U3Co2Si7 (Cmmm)
functional: r²SCAN
formation energy: -0.51 eV/atom

Sn4P3 (tetratin triphosphide) (R-3m)
functional: PBE
formation energy: -0.05 eV/atom

C54 titanium digermanide (Fddd)
functional: SCAN
remark: doubtful: it includes the strain energy of another functional's geometry
formation energy: -0.48 eV/atom

TiSnS4 (I-4)
functional: PBE
formation energy: -0.69 eV/atom